Calculated properties

crystal, space group, case, functional, remark, ΔE_mix [meV atom⁻¹], mixing enthalpy interaction parameter [eV per shared site], mass per unit volume [g/cm^3], relative excess volume V^E/V_Vegard [%]
La0.25Y0.75AgSb2, P4/nmm, random alloy, r²SCAN+rVV10, -, 4.4, 0.094, 7.59, 0.1
Ca0.375Sr0.625SiO3, P-1, randomly substituted solid solution, r²SCAN, -, 3.1, 0.066, 3.58, 0.1
Ge0.867Cd0.133Te, R3m, randomly substituted solid solution, r²SCAN+rVV10, "The semilocal gap was 0.05 eV narrower at other k-points than at the end members' valleys, so the gap is too wide by about that", 4.7, 0.082, 6.26, 0.1
CaV0.25Mo0.75O3, Pnma, random alloy, r²SCAN+U, -, 8.4, 0.225, 4.89, 0.4